crystal, symmetry, theory, result
HoWN3, "Pnma, no. 62", DFT-PBE, unit-cell volume (20 atoms) 237.8 Å³; volume per atom 11.89 Å³
strontianite (SrCO3), Pnma, vdW-DF3-opt2, volume of the unit cell (Z = 4) 255.8 Å³
Bi2TaVO8, P2/c, DFT-PBEsol, unit cell volume (Z = 2) 358.4 Å³
PbFBr, "P4/nmm, no. 129", r2SCAN+SOC, unit-cell volume (6 atoms) 135.4 Å³; volume per atom 22.56 Å³
Pb3Zn5S8, P3m1, PET-OMat-S (machine-learned potential), cell volume V (Z = 1) 400.1 Å³
Pb3C2Ge, "P3m1, no. 156", DFT (LDA), volume of the unit cell 125.2 Å³; number of formula units Z 1; volume per atom 20.86 Å³
NaVN2, "R32, no. 155", DFT (r2SCAN), "cell volume (hexagonal axes, Z = 9) 566.6 Å³"
KLaHfTiO6, "F-43m, no. 216", DFT (r2SCAN), conventional cell volume 513.0 Å³; number of atoms in the cell 40
Mn4B3, Pnma, DFT (r2SCAN), unit cell volume (Z = 4) 249.8 Å³
alpha-quartz SiO2, "P3221, no. 154", DFT (LDA), volume of the conventional unit cell 105.8 Å³; number of formula units Z 3
MnOF2, "I4/mcm, no. 140", r2SCAN+U, conventional cell volume (Z = 4) 205.8 Å³
ordered Ge0.9Sn0.1, "I-4, no. 82", GFN1-xTB (tight binding), conventional cell volume 498.9 Å³; number of atoms in the cell 20
Cu3GeS4, "I-42m, no. 121", DFT (r2SCAN), volume of the conventional unit cell (16 atoms) 287.4 Å³
C28H30O2S2, "P-1, no. 2", HSE06+D3, cell volume (Z = 1) 588.7 Å³
Ti3TaAl4, "C2/m, no. 12", DFT (r2SCAN), unit-cell volume (16 atoms) 258.1 Å³; volume per atom 16.13 Å³
YZrBi, I4/mmm, DFT-PBEsol, unit cell volume 306.4 Å³; number of formula units Z 4; volume per atom 25.54 Å³
cubic perovskite PbSnO3, Pm-3m, DFT-PBEsol, unit cell volume (Z = 1) 67.58 Å³
RuPdSi2, "P21, no. 4", DFT-PBEsol, cell volume (Z = 2) 104.9 Å³; volume per atom 13.11 Å³
Ca2LaYAl4Si4, "C2/m, no. 12", DFT (r2SCAN), volume of the unit cell (Z = 2) 528.6 Å³
LiHgVF6, "P-31c, no. 163", PBE+U, unit-cell volume 240.7 Å³; number of atoms in the cell 18
half-Heusler TiNiSi, -, DFT-PBEsol, unit cell volume 167.9 Å³; number of formula units Z 4
ScGaSiO5, "P-1, no. 2", DFT (r2SCAN), conventional cell volume (32 atoms) 347.8 Å³
Nb3GeH, P42/mmc, DFT (r2SCAN), unit cell volume 142.6 Å³; number of atoms in the cell 10; volume per atom 14.26 Å³
Ru2CoSi, "F-43m, no. 216", hybrid DFT (HSE06), cell volume 208.4 Å³; number of formula units Z 4
Sr2NF, "I41/amd, no. 141", DFT (r2SCAN), cell volume 302.9 Å³; number of atoms in the cell 16; volume per atom 18.93 Å³
Ta2Au2Ge, P4/n, DFT (r2SCAN), cell volume 868.0 Å³; number of atoms in the cell 50; volume per atom 17.36 Å³
Pu4O4ICl3, "I4mm, no. 107", DFT-PBEsol, volume of the unit cell 473.7 Å³; number of formula units Z 2; volume per atom 19.74 Å³
B2 HfPt, Pm-3m, DFT-PBE, unit cell volume 37.00 Å³; number of atoms in the cell 2
ZrVTe4, "P21/m, no. 11", r2SCAN+rVV10, conventional cell volume 326.4 Å³; number of atoms in the cell 12; volume per atom 27.20 Å³
Ba2S3, I41md, DFT (r2SCAN), cell volume V (Z = 4) 583.4 Å³
ordered Hf0.5Zr0.5Se2, "C2/m, no. 12", optB88-vdW, unit-cell volume 311.3 Å³; number of atoms in the cell 12
Cu2ZnSiTe4, P1, PET-OMAD-S (machine-learned potential), unit cell volume (Z = 2) 418.5 Å³; volume per atom 26.16 Å³